DFT results

interface of In₀.₁₂₅Ga₀.₈₇₅As₀.₁₂₅Sb₀.₈₇₅ with InAlAs (In content 56.25%), pseudomorphic on GaSb(001) / HSE06 + SOC / barrier height for electrons going from In₀.₁₂₅Ga₀.₈₇₅As₀.₁₂₅Sb₀.₈₇₅ to In₀.₅₆₂₅Al₀.₄₃₇₅As: -0.169 eV / barrier height for holes going from In₀.₁₂₅Ga₀.₈₇₅As₀.₁₂₅Sb₀.₈₇₅ to In₀.₅₆₂₅Al₀.₄₃₇₅As: 0.652 eV / calculated energy gap of In₀.₁₂₅Ga₀.₈₇₅As₀.₁₂₅Sb₀.₈₇₅: 0.404 eV / calculated energy gap of In₀.₅₆₂₅Al₀.₄₃₇₅As: 0.887 eV
Ba₂CoOsO₆ (Fm3̄m, no. 225) / PBEsol / average DOS within approximately ±0.2 eV of the Fermi level: 0.833 states/eV per atom / near-EF spin polarization: 21.44 % / largest local magnetic moment (spin contribution): 2.568 Bohr magnetons
zirconium tin carbide MAX phase (P6₃/mmc, no. 194) / PBEsol + SOC / superconducting gap parameter Δ: 0.14 meV / relative spread of SC gap values: 120 % / London length λL: 51 nm / superconducting coherence length: 590 nm / electronic heat capacity coefficient renormalised by electron-phonon coupling: 6.5 mJ/(K² mol of formula units) / DOS at EF summed over both spin channels: 0.47 per eV per atom
In₄W₆N₉ (R3m, no. 160) / r²SCAN+rVV10 / elongation of the equilibrium crystal habit: 1 / Wulff shape flatness: 5.31 / area fraction of the dominant facet family in the Wulff shape: 73 % / weighted surface energy of the Wulff shape: 0.84 J/m² / ΔEf (5 nm particle): -0.337 eV per atom / equilibrium morphology sphericity: 0.59
LuBiTe3 (R-3m) / r²SCAN+rVV10 / modulus of rigidity: 17 GPa / Young's modulus E: 42 GPa
Sr₃SnH₂ (Cmcm, no. 63) / r²SCAN+rVV10 / E_form: -0.7 eV per atom
MgMoO₄ (magnesium molybdate) (P1̄, no. 2) / r²SCAN+U / modulus of rigidity: 33 GPa / Young's modulus E: 86 GPa
4H-SiC (P63mc), Ga on Si's site next to P on C's site / HSE06 / total magnetisation (charge state 0): 0 Bohr magnetons
Rb2SnBr3Cl (Immm) / r²SCAN+rVV10 / electron effective mass along b: 0.070 m₀ / electron effective mass along a: 0.96 m₀
interface of InAlAs (In content 18.75%) with InAlAs (In content 43.75%), pseudomorphic on GaAs₀.₆₈₇₅Sb₀.₃₁₂₅(001) / HSE06 + SOC / barrier height for electrons going from In₀.₁₈₇₅Al₀.₈₁₂₅As to In₀.₄₃₇₅Al₀.₅₆₂₅As: -0.131 eV / barrier height for holes going from In₀.₁₈₇₅Al₀.₈₁₂₅As to In₀.₄₃₇₅Al₀.₅₆₂₅As: -0.150 eV / calculated energy gap of In₀.₁₈₇₅Al₀.₈₁₂₅As: 1.897 eV / calculated energy gap of In₀.₄₃₇₅Al₀.₅₆₂₅As: 1.616 eV
Ti₃FeAl₃Ge₂ (P6̄2m, no. 189) / r2SCAN / electric field gradient Vzz at Ti: -2.77 ×10²¹ V/m² / Ti quadrupolar asymmetry parameter ηQ: 0.27 / modulus of the titanium nuclear quadrupole coupling e²Qq/h: 16.5 MHz / maximum titanium nuclear quadrupole resonance (NQR) frequency: 3.52 MHz / electric field gradient Vzz at Fe: 0.35 ×10²¹ V/m² / Fe quadrupolar asymmetry parameter ηQ: 0.00
CoAl₂Si (C2/m, no. 12) / r2SCAN / crystal density: 4.30 g cm⁻³ / formation energy ΔEcp relative to the most competing phases: 211 meV per atom / energy of cohesion: 4.29 eV per atom / DOS at EF: 0.26 per eV per atom